Computed values

Crystal  Space group  System  Theory  Lattice parameter a [angstrom]  Unit-cell edge length b [angstrom]  Cell parameter along the c axis [angstrom]  Mass per unit volume [g/cc]  Mean nearest-neighbor separation [angstrom]  Smallest first-neighbour distance of carbon [angstrom]
C12H4F4Cl2Se2  P-1  [010] axis strained uniaxially by -1.5%  HSE06+D3  6.101  7.305  8.022  2.227  1.336  1.082